{"formula": "In₄Ti₃Br₁₂", "sg": "Cm", "xc": "r2SCAN+U+rVV10", "effective mass of electrons [m_0]": 12.00}
{"formula": "LiAg(BF₄)₂", "sg": "P3̄m1", "xc": "r²SCAN", "effective mass of electrons [m_0]": 0.87}
{"formula": "NaTl2NpS4", "sg": "P2/m", "xc": "r2SCAN+rVV10", "effective mass of electrons [m_0]": 0.82}
{"formula": "Eu₂H₃I", "sg": "P3̄m1", "xc": "r²SCAN", "effective mass of electrons [m_0]": 0.62}
{"formula": "Fr₂RbTlCl₆", "sg": "Fm3̄m", "xc": "r2SCAN+rVV10", "effective mass of electrons [m_0]": 0.63}
{"formula": "Ga₂Al₂As₃Sb", "sg": "R3m", "xc": "MS2", "effective mass of electrons [m_0]": 0.07}
{"formula": "potassium strontium sulfate", "sg": "R3̄m", "xc": "r²SCAN", "effective mass of electrons [m_0]": 0.51}
{"formula": "K₂LiPdF₆", "sg": "I4/mmm", "xc": "r²SCAN", "effective mass of electrons [m_0]": 3.60}
{"formula": "CaCoO₃", "sg": "P2₁/m", "xc": "r2SCAN+U", "effective mass of electrons [m_0]": 5.10}
{"formula": "SrH₂SnO₂BrCl", "sg": "Cm", "xc": "r²SCAN", "effective mass of electrons [m_0]": 0.74}
{"formula": "Ba3YSb3", "sg": "C2/c", "xc": "r2SCAN+rVV10", "effective mass of electrons [m_0]": 0.51}
{"formula": "Ag4I2BrCl", "sg": "I-42m", "xc": "r2SCAN+rVV10", "effective mass of electrons [m_0]": 0.22}
{"formula": "Ag₅GaBr₈", "sg": "I4̄m2", "xc": "r2SCAN+rVV10", "effective mass of electrons [m_0]": 0.42}
{"formula": "C₁₂H₂₄MnN₁₀O₈", "sg": "P1̄", "xc": "r2SCAN+rVV10", "effective mass of electrons [m_0]": 6.90}
{"formula": "La₂Al₂GeS₈", "sg": "Cmc2₁", "xc": "r²SCAN", "effective mass of electrons [m_0]": 1.10}
{"formula": "Cs₂MnZr₃O₈", "sg": "R3m", "xc": "r2SCAN+U", "effective mass of electrons [m_0]": 2.40}